Simulation summary

When YCrIrO6 in P-31c (at 300 K) is calculated with r²SCAN+U, the median free path (heat carriers) is 37 nm, the median speed (heat carriers) is 2.7 km/s and the median lifetime (heat carriers) is 12 ps.